Li6AsS5I in Cc by r2SCAN+SOC -> spin-splitting energy ΔE (VB) 0.00 meV, conduction band spin-splitting energy 0.00 meV
CH4N6 in P21/c by r2SCAN+SOC -> spin-splitting energy ΔE (VB) 0.00 meV, valence-band spin-splitting coefficient α 0.00 eV Å, conduction band spin-splitting energy 0.00 meV, SOC-induced spin-splitting parameter α (conduction band) 0.00 eV Å
C10H6N4O4S2 in P21/c by r2SCAN+SOC -> spin-splitting energy ΔE (VB) 0.00 meV, valence-band spin-splitting coefficient α 0.00 eV Å, conduction band spin-splitting energy 0.00 meV, SOC-induced spin-splitting parameter α (conduction band) 0.00 eV Å
PbRaSe2 in Pmm2 by r2SCAN+SOC -> spin-splitting energy ΔE (VB) 53 meV, conduction band spin-splitting energy 420 meV, SOC-induced spin-splitting parameter α (conduction band) 3.4 eV Å
C23H15NO in P-1 by r2SCAN+SOC -> spin-splitting energy ΔE (VB) 0.00 meV, valence-band spin-splitting coefficient α 0.00 eV Å, conduction band spin-splitting energy 0.00 meV, SOC-induced spin-splitting parameter α (conduction band) 0.00 eV Å
Sr2Sb2O5 in Pnma by r2SCAN+SOC -> spin-splitting energy ΔE (VB) 0.00 meV, valence-band spin-splitting coefficient α 0.00 eV Å, conduction band spin-splitting energy 0.00 meV, SOC-induced spin-splitting parameter α (conduction band) 0.00 eV Å
BiB3F12 in P63/m by r2SCAN+SOC -> spin-splitting energy ΔE (VB) 0.00 meV, valence-band spin-splitting coefficient α 0.00 eV Å, conduction band spin-splitting energy 0.00 meV, SOC-induced spin-splitting parameter α (conduction band) 0.00 eV Å
AcMgSnBr in R-3m by r2SCAN+SOC -> spin-splitting energy ΔE (VB) 0.00 meV, valence-band spin-splitting coefficient α 0.00 eV Å, conduction band spin-splitting energy 0.00 meV, SOC-induced spin-splitting parameter α (conduction band) 0.00 eV Å
K4HCl3 in Cmmm by r2SCAN+SOC -> spin-splitting energy ΔE (VB) 0.00 meV, valence-band spin-splitting coefficient α 0.00 eV Å, conduction band spin-splitting energy 0.00 meV, SOC-induced spin-splitting parameter α (conduction band) 0.00 eV Å
Cs2Hg3I8·H2O in Cm by r2SCAN+SOC -> spin-splitting energy ΔE (VB) 0.00 meV, valence-band spin-splitting coefficient α 0.06 eV Å, conduction band spin-splitting energy 15 meV, SOC-induced spin-splitting parameter α (conduction band) 0.31 eV Å
K2TiOSe2 in C2/m by r2SCAN+SOC -> spin-splitting energy ΔE (VB) 0.00 meV, valence-band spin-splitting coefficient α 0.00 eV Å, conduction band spin-splitting energy 0.00 meV, SOC-induced spin-splitting parameter α (conduction band) 0.00 eV Å
InZnYTe3 in Pnma by r2SCAN+SOC -> spin-splitting energy ΔE (VB) 0.00 meV, valence-band spin-splitting coefficient α 0.00 eV Å, conduction band spin-splitting energy 0.00 meV, SOC-induced spin-splitting parameter α (conduction band) 0.00 eV Å
perovskite NaSbO3 in Pnma by r2SCAN+SOC -> spin-splitting energy ΔE (VB) 0.00 meV, valence-band spin-splitting coefficient α 0.00 eV Å, conduction band spin-splitting energy 0.00 meV, SOC-induced spin-splitting parameter α (conduction band) 0.00 eV Å
Ba7SnB6O18 in R-3 by r2SCAN+SOC -> spin-splitting energy ΔE (VB) 0.00 meV, valence-band spin-splitting coefficient α 0.00 eV Å, conduction band spin-splitting energy 0.00 meV, SOC-induced spin-splitting parameter α (conduction band) 0.00 eV Å
C12H10Cl2N4Zn in C2/c by r2SCAN+SOC -> spin-splitting energy ΔE (VB) 0.00 meV, valence-band spin-splitting coefficient α 0.00 eV Å, conduction band spin-splitting energy 0.00 meV, SOC-induced spin-splitting parameter α (conduction band) 0.00 eV Å
Cu2NaRbI4 in I222 by r2SCAN+SOC -> spin-splitting energy ΔE (VB) 23 meV, valence-band spin-splitting coefficient α 0.17 eV Å, conduction band spin-splitting energy 0.00 meV
cotunnite-type SrH2 in Pnma by r2SCAN+SOC -> spin-splitting energy ΔE (VB) 0.00 meV, valence-band spin-splitting coefficient α 0.00 eV Å, conduction band spin-splitting energy 0.00 meV, SOC-induced spin-splitting parameter α (conduction band) 0.00 eV Å
GaSbO4 in I41md by r2SCAN+SOC -> spin-splitting energy ΔE (VB) 0.00 meV, conduction band spin-splitting energy 0.00 meV
NHS2O4Cl2 in P21/c by r2SCAN+SOC -> spin-splitting energy ΔE (VB) 0.00 meV, valence-band spin-splitting coefficient α 0.00 eV Å, conduction band spin-splitting energy 0.00 meV, SOC-induced spin-splitting parameter α (conduction band) 0.00 eV Å
In6Cs2Ge3Te14 in P-3m1 by r2SCAN+SOC -> spin-splitting energy ΔE (VB) 0.00 meV, valence-band spin-splitting coefficient α 0.00 eV Å, conduction band spin-splitting energy 0.00 meV, SOC-induced spin-splitting parameter α (conduction band) 0.00 eV Å
C6H11N3O6 in P-1 by r2SCAN+SOC -> spin-splitting energy ΔE (VB) 0.00 meV, valence-band spin-splitting coefficient α 0.00 eV Å, conduction band spin-splitting energy 0.00 meV, SOC-induced spin-splitting parameter α (conduction band) 0.00 eV Å
C7H14N4O5S in P1 by r2SCAN+SOC -> spin-splitting energy ΔE (VB) 0.00 meV, conduction band spin-splitting energy 0.00 meV
AlInCu2Se2S2 in P1 by r2SCAN+SOC -> spin-splitting energy ΔE (VB) 6 meV, valence-band spin-splitting coefficient α 0.14 eV Å, conduction band spin-splitting energy 0.00 meV, SOC-induced spin-splitting parameter α (conduction band) 0.18 eV Å
Sr3Ba3Sb2P4 in P-62m by r2SCAN+SOC -> spin-splitting energy ΔE (VB) 0.00 meV, conduction band spin-splitting energy 0.00 meV
Tl2TiGe3O9 in P63/m by r2SCAN+SOC -> spin-splitting energy ΔE (VB) 0.00 meV, valence-band spin-splitting coefficient α 0.00 eV Å, conduction band spin-splitting energy 0.00 meV, SOC-induced spin-splitting parameter α (conduction band) 0.00 eV Å
Rb2BaO2 in P21/c by r2SCAN+SOC -> spin-splitting energy ΔE (VB) 0.00 meV, valence-band spin-splitting coefficient α 0.00 eV Å, conduction band spin-splitting energy 0.00 meV, SOC-induced spin-splitting parameter α (conduction band) 0.00 eV Å
CuCsC2 in P42/mmc by r2SCAN+SOC -> spin-splitting energy ΔE (VB) 0.00 meV, valence-band spin-splitting coefficient α 0.00 eV Å, conduction band spin-splitting energy 0.00 meV, SOC-induced spin-splitting parameter α (conduction band) 0.00 eV Å
Sr6S5 in C2/m by r2SCAN+SOC -> spin-splitting energy ΔE (VB) 0.00 meV, valence-band spin-splitting coefficient α 0.00 eV Å, conduction band spin-splitting energy 0.00 meV, SOC-induced spin-splitting parameter α (conduction band) 0.00 eV Å
GaAsO4 in I41md by r2SCAN+SOC -> spin-splitting energy ΔE (VB) 0.00 meV, conduction band spin-splitting energy 0.00 meV
C15H16N2OS in P21 by r2SCAN+SOC -> spin-splitting energy ΔE (VB) 1 meV, conduction band spin-splitting energy 0.00 meV
SrBi3O4Cl3 in I4mm by r2SCAN+SOC -> spin-splitting energy ΔE (VB) 0.00 meV, conduction band spin-splitting energy 0.00 meV, SOC-induced spin-splitting parameter α (conduction band) 0.06 eV Å
HfAg2Br6 in R-3 by r2SCAN+SOC -> spin-splitting energy ΔE (VB) 0.00 meV, valence-band spin-splitting coefficient α 0.00 eV Å, conduction band spin-splitting energy 0.00 meV, SOC-induced spin-splitting parameter α (conduction band) 0.00 eV Å